Calculated properties

RbSbCl3F [#1] | HSE06 hybrid DFT | unit cell volume (Z = 1): 199.1 Å³
CaCu5-type LaCu5 | PET-OMat-S (machine-learned potential) | unit cell volume: 95.26 Å³ | number of atoms in the cell: 6
NiPdSi2 [#4] | DFT (PBEsol) | unit cell volume: 100.9 Å³ | number of atoms in the cell: 8
C18H15BrF3NO [P1] | SevenNet-l3i5+D3(BJ) (machine-learned potential) | volume of the unit cell: 397.6 Å³ | number of atoms in the cell: 39
BaAg2Te2 [#164] | MS2 | unit cell volume: 151.4 Å³ | number of formula units Z: 1
Mn2Al3Ga3 [C222] | DFT (PBEsol) | conventional cell volume: 219.8 Å³ | number of formula units Z: 2
Zr4CoCuP2 [#6] | r2SCAN meta-GGA | unit cell volume: 135.2 Å³ | number of atoms in the cell: 8 | volume per atom: 16.90 Å³
RbRhS2 [#166] | DFT (PBE) | conventional cell volume (hexagonal axes): 257.2 Å³ | number of atoms in the cell: 12